DFT results

## CsFe2O3 (space group C2/m)
r²SCAN results
remark: another spin order may be lower
magnetic moment: 1.00 μB per formula unit

## gamma-P3N5 (space group Imm2)
HSE results
magnetic moment: 0.00 μB per formula unit

## MnZnGa4O8 (space group F-43m)
BEEF-vdW results
remark: another spin order may be lower
magnetic moment: 5.00 μB per formula unit

## lead iron tantalate (Pb2FeTaO6) (space group Pmm2)
r²SCAN+rVV10 results
remark: not the ground state
magnetic moment: 4.90 μB per formula unit

## CaY2O4 (space group Fd-3m)
r²SCAN results
magnetic moment: 0.00 μB per formula unit

## Ta2IrAl3 (space group P4/mmm)
r²SCAN results
magnetic moment: 0.00 μB per formula unit

## CuAlCr4S8 (space group F-43m)
r²SCAN results
magnetic moment: 0.00 μB per formula unit

## neodymium oxybromide (NdOBr) (space group P4/nmm)
r²SCAN+rVV10 results
remark: 4f moments left out
magnetic moment: 0.00 μB per formula unit

## ZrFe4Pd (space group F-43m)
MS1 results
magnetic moment: 9.37 μB per formula unit

## InTi2Si2N5 (space group R-3m)
r²SCAN+rVV10 results
magnetic moment: 0.00 μB per formula unit

## BaPb2F6 (space group Immm)
r²SCAN+U results
magnetic moment: 0.00 μB per formula unit

## Cu3Cr2NiO6 (space group C2/m)
PBE+U results
remark: another spin order may be lower
magnetic moment: 7.00 μB per formula unit

## TiBe12 (space group I4/mmm)
BEEF-vdW results
magnetic moment: 0.00 μB per formula unit

## MgNb2O6 (space group P-31m)
r²SCAN results
magnetic moment: 0.00 μB per formula unit

## TiNbB4 (space group P6/mmm)
r²SCAN+rVV10 results
magnetic moment: 0.00 μB per formula unit

## WMoO6 (space group Pmn21)
r²SCAN+rVV10 results
magnetic moment: 0.00 μB per formula unit